First-principles data

optB86b-vdW run on WSeTe, ultrathin sheet finished: theoretical smallest direct gap = 1.484 eV